Computed values

We ran DFT-HSE06 on Ga₂In₂ScN₅ (Cm, monoclinic) and found that its unit cell volume is 270.0 Å³ and its number of atoms in the cell is 20.
We ran DFT-PBEsol on WSi₃O₈ (C222, orthorhombic) and found that its unit cell volume is 231.2 Å³ and its number of atoms in the cell is 24.
We ran DFT-r2SCAN on Rh₂Nb₃Ta₃ (Pmm2, orthorhombic) and found that its unit cell volume is 136.1 Å³ and its number of formula units Z is 1.
When Mn (manganese metal) (Pm3̄n, cubic) is calculated with MS-B86bl, the unit cell volume (8 atoms) is 83.80 Å³ and the volume per atom is 10.48 Å³.
We ran PBE0 on BeAgLiSiS₄ (I4̄, tetragonal) and found that its unit cell volume (Z = 2) is 296.3 Å³ and its volume per atom is 18.52 Å³.
We ran r²SCAN+U on tetragonal nickel rhodite and found that its unit cell volume is 305.5 Å³ and its number of atoms in the cell is 28.
We ran DFT-r2SCAN on MgBaSbF (P4/nmm, tetragonal) and found that its unit cell volume (8 atoms) is 208.7 Å³.
We ran PET-OMat-S (machine-learned potential) on Al2PBi (R3m) and found that its unit cell volume (hexagonal axes) is 319.1 Å³, its number of formula units Z is 3 and its volume per atom is 26.60 Å³.
We ran r²SCAN+rVV10 on Cs2Hg5Br2Cl10 (C2/m) and found that its unit cell volume (38 atoms) is 1134 Å³ and its volume per atom is 29.85 Å³.
We ran r²SCAN+rVV10 on Sc₅GeS₅ (C2/m, monoclinic) and found that its unit cell volume (22 atoms) is 431.9 Å³.
When Cd₃STe₂ (Imm2, orthorhombic) is calculated with WC, the unit cell volume is 364.2 Å³ and the number of atoms in the cell is 12.
When Nb2MoAl (Fm-3m) is calculated with PET-MAD-S 1.6 (machine-learned potential), the unit cell volume is 264.3 Å³ and the number of formula units Z is 4.